First-principles data

Na₃LiCl₃I (R3m, #160) | SevenNet-l3i5+D3(BJ) (machine-learned potential) | unit cell volume (hexagonal axes, 24 atoms): 547.5 Å³
K2PdV2O7 (C2/c) | DFT (r2SCAN) | unit cell volume (Z = 4): 762.7 Å³ | volume per atom: 15.89 Å³
SrMg₂Ti₂O₇ (Cm, #8) | hybrid DFT (HSE06) | unit cell volume: 265.3 Å³ | number of formula units Z: 2 | volume per atom: 11.06 Å³
Nb₂TiPdSi₄ (Pm, #6) | rev-vdW-DF2 | unit cell volume: 121.5 Å³ | number of formula units Z: 1 | volume per atom: 15.19 Å³
Pb₂CGe (R3m, #160) | PET-MAD-S 1.6 (machine-learned potential) | unit cell volume (hexagonal axes, Z = 3): 303.2 Å³
MnSiF₆ (Pnn2, #34) | r2SCAN+U | unit cell volume (Z = 2): 194.7 Å³ | volume per atom: 12.17 Å³
Ti₆CN₅ (C2/m, #12) | DFT (PBEsol) | unit cell volume: 225.6 Å³ | number of atoms in the cell: 24
LuScO3 (I4/mcm) | DFT (r2SCAN) | unit cell volume (20 atoms): 241.6 Å³
ZnAl (Pm3̄m, #221) | DFT (LDA) | unit cell volume (Z = 1): 30.06 Å³ | volume per atom: 15.03 Å³
HfTaSe₂Te₂ (P2/m, #10) | HSE06+D3(BJ) | unit cell volume: 143.2 Å³ | number of formula units Z: 1
Rb₂NaFeH₆ (P3̄m1, #164) | DFT (PBEsol) | unit cell volume: 167.7 Å³ | number of formula units Z: 1
Sc₄N₃ (C2/c, #15) | DFT (r2SCAN) | unit cell volume: 370.4 Å³ | number of atoms in the cell: 28
La₂ThFeSb₆ (C2, #5) | DFT (r2SCAN) | unit cell volume: 1161 Å³ | number of atoms in the cell: 40
Gd₃Ga₅O₁₂ garnet | rVV10 | unit cell volume: 1978 Å³ | number of formula units Z: 8 | volume per atom: 12.36 Å³
NbWSi₄ (F222, #22) | DFT (PBEsol) | unit cell volume (24 atoms): 334.3 Å³ | volume per atom: 13.93 Å³
Ti₄MgC₂P (P6̄m2, #187) | r2SCAN+SOC | unit cell volume (Z = 1): 112.9 Å³